| crystal | symmetry | method | result |
|---|---|---|---|
| Sn3SbAs | R-3m | r2SCAN+rVV10 | cell volume V (hexagonal axes) 799.2 Å³; number of formula units Z 6 |
| NaLiCa4Sb2O2 | P4/mmm | r2SCAN+rVV10 | cell volume V (10 atoms) 201.9 Å³; volume per atom 20.19 Å³ |
| LuAgOSe | Pmmn | r2SCAN+D4 | cell volume V (Z = 2) 156.1 Å³; volume per atom 19.51 Å³ |
| AgAu2N | P4/mmm | PBEsol | cell volume V (4 atoms) 75.90 Å³; volume per atom 18.98 Å³ |